DFT results

Task: estimate the r2SCAN result for TiAg2Al in P4/mmm (remark: another spin order may be lower).
Answer: total spin moment per formula unit 1.22 μB

Q: What does r2SCAN give for Rb2As3 in Fmmm?
A: The total magnetic moment is 0.00 μB/formula unit.

Q: What does r2SCAN give for Cu2CoAl3 in P4/mmm, #123?
A: The net magnetic moment is 0.74 μB/formula unit.

Q: What does r2SCAN give for Co3Be in P4/mmm, #123?
A: The magnetic moment per formula unit is 4.91 μB.

Task: estimate the r2SCAN+rVV10 result for Sr4Se3S in R-3m, #166.
Answer: total magnetic moment 0.00 μB per formula unit

Task: estimate the LDA (VWN) result for Fe2AlB2 in Cmmm, #65.
Answer: magnetic moment 2.27 μB/formula unit

Task: estimate the r2SCAN result for LiCuO2 in R-3m.
Answer: magnetic moment 0.00 μB per formula unit

Q: What does HSE06 give for RaMnTeO6 in P312, #149 (remark: another spin order may be lower)?
A: The total magnetic moment is 3.00 μB per formula unit.

Q: What does optB86b-vdW give for 1T-titanium(IV) selenide?
A: The total magnetic moment is 0.00 μB/formula unit.

Task: estimate the r2SCAN+U result for FeAlO3 in R-3.
Answer: magnetic moment per formula unit 0.00 μB

Q: What does r2SCAN give for La7Os4C9 in C2/m, #12?
A: The total magnetic moment per formula unit is 0.00 μB.

Q: What does r2SCAN+rVV10 give for Ni3Tl2S2 in R-3m (remark: the magnetic order is undecided)?
A: The magnetic moment per formula unit is 0.39 μB.

Q: What does r2SCAN+rVV10 give for Ir3SbS7 in R3, #146?
A: The total spin moment per formula unit is 0.00 μB.

Task: estimate the r2SCAN result for CaTaSbO6 in Pna21, #33.
Answer: magnetic moment 0.00 μB per formula unit

Task: estimate the HSEsol result for chromium gallium carbide (Cr2GaC) in P63/mmc, #194 (remark: in its own antiferromagnetic order).
Answer: magnetic moment 0.00 μB per formula unit

Task: estimate the r2SCAN result for Ta2RuCo in P4/mmm, #123 (remark: not the ground state).
Answer: net moment 2.23 μB/formula unit

Task: estimate the r2SCAN result for Na2AlF6 in P21/c, #14.
Answer: magnetic moment per formula unit 1.00 μB

Task: estimate the r2SCAN result for RbSc3Zr4B12O2 in P-6m2, #187.
Answer: total spin moment per formula unit 0.00 μB

Task: estimate the r2SCAN result for BePO2N in P21, #4.
Answer: total magnetic moment per formula unit 0.00 μB

Q: What does r2SCAN give for BeAl2SiO6 in P-1?
A: The magnetic moment is 0.00 μB/formula unit.

Task: estimate the r2SCAN+U result for MnV2O7 in Cc (remark: the magnetic order is undecided).
Answer: net magnetic moment 0.00 μB/formula unit

Q: What does PBEsol give for Cs2MoCl4IBr in I4mm (remark: another spin order may be lower)?
A: The total magnetic moment is 2.00 μB per formula unit.

Q: What does PBE give for Cr4Ir7Si6 in Im-3m (remark: another spin order may be lower)?
A: The magnetic moment is 12.39 μB per formula unit.

Task: estimate the r2SCAN+U result for IrVF6 in R-3, #148 (remark: the magnetic order is undecided).
Answer: total spin moment 0.00 μB per formula unit